CsPuCl5 [Immm, no. 71] / r²SCAN+U / volume: 34.6 Å³/atom
Ca2MgAs2 [Cmc2_1, no. 36], n-type conduction / r²SCAN + spin-orbit coupling / 300 K Seebeck coefficient when doped to 1e+18 carriers per cubic centimeter: -412 μV K⁻¹ / 300 K Seebeck coefficient when doped to 1e+19 carriers per cubic centimeter: -221 μV K⁻¹ / 300 K Seebeck coefficient when doped to 1e+20 carriers per cubic centimeter: -73 μV K⁻¹ / 300 K Seebeck coefficient when doped to 1e+21 carriers per cubic centimeter: -33 μV K⁻¹
GaN [P4_2/mnm, no. 136] / DFT (r2SCAN) / root-mean-square displacement of Ga along one axis at 0 K: 0.035 Å / root-mean-square displacement of N along one axis at 0 K: 0.049 Å
LaIn3 [Pm-3m, no. 221] / DFT (r2SCAN) / density ρ: 7.41 g/cc / formation energy ΔEcp relative to the most competing phases: 10 meV/atom / cohesion energy: 3.37 eV atom⁻¹ / Fermi-level density of states: 0.58 per eV per atom
Zr4PdCd [P4/mmm, no. 123] / DFT (PBEsol) / shear modulus of elasticity: 37 GPa / Young's modulus: 100 GPa
Ag2GaAlO4 [I-4, no. 82] / MVS / CBM effective mass: 0.32 m₀
chernovite-(Y) (YAsO4), yttrium-on-arsenic antisite defect, growth conditions most conducive to defect formation / r²SCAN with HSE06 band edges / defect formation energy E^f for a mid-gap Fermi level: 4.16 eV
CuAlS2 (101) [I-42d]/AlInN2 (100) [Pmc2_1] [wurtzite (11-20)] / r²SCAN+rVV10 / ideal work of separation (W_sep): 1.42 J/m^2 / smallest cross-interface atomic separation: 1.83 Å / dipole potential step across the interface: 0.756 eV
ZnGaON [Pca2_1, no. 29], oxygen-on-nitrogen antisite defect / r²SCAN with HSE06 band edges / charge-state transition level (+/0) referenced to the VBM: 2.65 eV / charge-state transition level (+/0) under the CBM: 0.03 eV
Au3AgIn3Sb2 [C222, no. 21] / DFT (PBEsol) / theoretical energy gap: 0.00 eV
LaPd2 [P6/mmm] / DFT (r2SCAN) / magnitude of the Pd quadrupole coupling constant: 130 MHz / highest Pd NQR frequency: 39.1 MHz
Mo5N6 [P63/mcm] / r²SCAN+rVV10 / theoretical energy gap: 0.00 eV
Nd2Co(SO4)2(TeO3)2 [P-1, no. 2] / r²SCAN+U / n(Nd 5d) per atom summed over filled states: 1.1 / occupied Nd 5d band center relative to the valence band maximum: -4.01 eV / n(Co 3d) per atom summed over filled states: 7.2 / occupied Co 3d band center relative to the valence band maximum: -2.26 eV / n(Te 5s) per atom summed over filled states: 1.3 / occupied Te 5s band center relative to the valence band maximum: -8.35 eV
C8H12O2S [P2_1, no. 4] / r²SCAN+rVV10 shifted to the HSE06 gap / long-wavelength limit of the optical refractive index n∞: 1.66 / high-frequency relative permittivity: 2.75 / n(589 nm): 1.68 / long-wavelength Δn: 0.080 / birefringence at 589 nm: 0.091 / Abbe number: 47
KO2Cl [Cmcm, no. 63], phosphorus substitutional on oxygen, with 12.5% phosphorus / DFT (PBEsol) (remark: doubtful) / theoretical widest gap in the density of states around EF: 0.604 eV
Sb2TeSe2 [R3m, no. 160] / r²SCAN+rVV10 shifted to the HSE06 gap / theoretical absorption threshold measured from the band-gap energy: 0.01 eV / threshold energy for direct absorption of 10 per micrometer: 1.12 eV / direct-transition absorption coefficient α(589 nm): 73 per μm / photovoltaic efficiency limit of a 0.5 μm film from direct optical transitions: 20.5 %
MoSe2 [P-6m2, no. 187] / MACE-MPA-0+D3(BJ) (machine-learned potential) / volume: 20.7 Å³/atom
Ca2CrO3(PO4) [Cm, no. 8] / r²SCAN+U / valence band effective density of states Nv at room temperature: 1.5e+20 per cm³ / splitting between the top valence band and the next same-spin band: 1.50 eV / absolute energy difference between the majority- and minority-spin VBMs: 1.57 eV
LaYIr4 [F-43m] / DFT (PBEsol) / density ρ: 15.25 g/cc / average nearest-neighbor distance: 2.828 Å / length of lattice vector a: 7.572 Å / mean distance d_avg of the 6 nearest atoms from the Ir site: 2.677 Å
BeP2 [C2/c, no. 15] / DFT (r2SCAN) / fixed-lattice el-ph contribution to dE_g/dT at room temperature: -0.25 meV/K / electron-phonon zero-point renormalization of the band gap (fixed lattice): -99 meV / phonon-induced band gap shift at room temperature (fixed lattice, including zero-point motion): -137 meV
La2AuGe3 [Imm2] / DFT (r2SCAN) / shear modulus of elasticity: 40 GPa
NaPa2UO8 [F222] / DFT (r2SCAN) / formation enthalpy: -3.58 eV atom⁻¹
YCuGa2 [Cmcm, no. 63] / DFT (r2SCAN) / formation enthalpy: -0.56 eV atom⁻¹
Cs2DyCl5 [Pnma, no. 62], (100) surface, top layer 2 Cl, then Cs, Cl, Dy and Cs, from the bulk band edges / hybrid DFT (HSE06) (remark: 4f levels left out) / E_vac − E_CBM: 1.74 eV